Simulation summary

Q: What does PET-MAD-S 1.6 (machine-learned potential) give for monoclinic SiGe₅N₈ [#6]?
A: The cell volume is 167.5 Å³, the number of formula units Z is 1 and the volume per atom is 11.96 Å³.

Task: estimate the LDA result for tetragonal SrBaO₂ [#123].
Answer: cell volume (4 atoms) 73.97 Å³ and volume per atom 18.49 Å³

Q: What does vdW-DF2 give for cubic NaClO₃?
A: The cell volume is 292.0 Å³, the number of formula units Z is 4 and the volume per atom is 14.60 Å³.

Task: estimate the PBEsol result for triclinic Cd₆ZnMg₃S₂Te₈ [#1] (remark: doubtful: it relaxed to a cell whose proportions differ from the given one's by over 8%).
Answer: cell volume 620.1 Å³ and number of formula units Z 1

Q: What does r2SCAN+rVV10 give for trigonal MoVSnS₆ [#156]?
A: The cell volume (9 atoms) is 175.6 Å³.

Task: estimate the PBEsol result for cubic SnNi₄SiO₈ [#216].
Answer: cell volume (56 atoms) 565.5 Å³

Q: What does r2SCAN give for tetragonal In₇AgSr₂ [#115]?
A: The cell volume (Z = 1) is 279.2 Å³ and the volume per atom is 27.92 Å³.

Task: estimate the PBEsol result for CaSn4Se5 [R-3m].
Answer: cell volume (hexagonal axes) 793.1 Å³ and number of atoms in the cell 30

Q: What does r2SCAN+SOC give for tetragonal InNi₂Mg [#123]?
A: The cell volume is 57.45 Å³ and the number of atoms in the cell is 4.

Task: estimate the r2SCAN result for orthorhombic Ru₂ZrPb₃O₉ [#65].
Answer: cell volume 391.1 Å³, number of atoms in the cell 30 and volume per atom 13.04 Å³

Task: estimate the r2SCAN result for orthorhombic ZnMg [#51].
Answer: cell volume 69.24 Å³, number of formula units Z 2 and volume per atom 17.31 Å³

Task: estimate the r2SCAN result for orthorhombic In₂ZnGeN₄ [#33].
Answer: cell volume (Z = 4) 433.0 Å³

Task: estimate the MACE-MPA-0 (machine-learned potential) result for hexagonal SnAuGd [#186].
Answer: cell volume 145.8 Å³ and number of formula units Z 2

Q: What does rVV10 give for Ti2HgCl4 [C2/m]?
A: The cell volume is 348.8 Å³ and the number of atoms in the cell is 14.

Task: estimate the r2SCAN result for AgRuCl6 [R-3].
Answer: cell volume (hexagonal axes, 24 atoms) 558.0 Å³

Task: estimate the MACE-MPA-0 (machine-learned potential) result for trigonal Sc₂LaNSe₂ [#164].
Answer: cell volume (Z = 1) 116.4 Å³ and volume per atom 19.40 Å³